Simulation summary

With r2SCAN, we obtain for titanium(IV) oxide (#139) a cell volume (24 atoms) of 284.6 Å³. Calculations on Na14(Se3)(PO4)4 (#1) with r2SCAN yield a cell volume V (37 atoms) of 512.8 Å³. With PBEsol, we obtain for Mn2FeNi3 (#47) a cell volume (6 atoms) of 68.50 Å³ and a volume per atom of 11.42 Å³. With rVV10, we obtain for WMo2Te6 (#12) a unit cell volume (Z = 2) of 483.1 Å³. With LDA, we obtain for Li2TaBiN4 (C2/m) a cell volume V (16 atoms) of 179.8 Å³. With HSEsol, we obtain for K2Nb3Cl9 (#12) a unit cell volume of 1440 Å³ and a number of atoms in the cell of 56. Calculations on SrAu2Si2 (#139) with PBEsol yield a unit cell volume (Z = 2) of 193.9 Å³. With r2SCAN, we obtain for ScBiO3 (C2/m) a unit-cell volume (20 atoms) of 287.2 Å³ and a volume per atom of 14.36 Å³. With LDA, we obtain for Zr3Ta3N (Fd-3m) a unit-cell volume of 1902 Å³, a number of atoms in the cell of 112 and a volume per atom of 16.98 Å³. Calculations on perovskite-type CeRh3B with r²SCAN+rVV10 yield a unit cell volume of 73.75 Å³, a number of atoms in the cell of 5 and a volume per atom of 14.75 Å³. With rVV10, we obtain for TiSnS4 (#10) a cell volume (6 atoms) of 130.5 Å³. With r2SCAN, we obtain for TaNbC2 (#194) a cell volume V of 89.20 Å³, a number of formula units Z of 2 and a volume per atom of 11.15 Å³.